Calculated properties

Cs2N2Br [C2/m]; r2SCAN+rVV10; electron DOS mass mde: 4.6 m_e; Nc at 300 K: 2.5e+20 cm^-3; energy offset of the next same-spin conduction band: 0.12 eV; hole mass: 2.0 m_e; m*_DOS,h: 4.3 m_e; hole effective density of states (Nv) at 300 K: 2.2e+20 cm^-3
Cs5Rb2OCl [Cmc21]; r2SCAN+rVV10; mean Bader basin volume V_Bader of Cs: 59.4 Å³; mean Bader basin volume V_Bader of Rb: 129.7 Å³; mean Bader basin volume V_Bader of O: 23.7 Å³; mean Bader basin volume V_Bader of Cl: 42.3 Å³
Fr3H2I [P-3m1]; HSE; theoretical energy band gap: 3.26 eV
sodium palladium boride (NaPd3B) [P6/mmm]; r2SCAN+SOC; theoretical energy band gap: 0.00 eV